Computed values

Zr6IrBi2 in P-62m was studied in r2SCAN meta-GGA, where its formation energy equals -0.6 eV per atom. The O self-interstitial ($\mathrm{O_{i}}$) in titanium(IV) oxide(B) in C2/m, No. 12 was studied in r2SCAN with HSE06 band edges, where its transition level above valence band (0/-2) equals 2.79 eV and its transition level below conduction band (0/-2) equals 1.58 eV.